Calculated properties

- Ba1 Pd1 Te1 (space group P-6m2): r²SCAN+rVV10 electron density of states mass 0.93 m_e, effective density of conduction states at 300 K 2.3e+19 per cm³, distance to the next conduction band 0.19 eV, hole mass 0.21 m_e, hole density of states mass 0.42 m_e, effective density of valence states at 300 K 6.8e+18 per cm³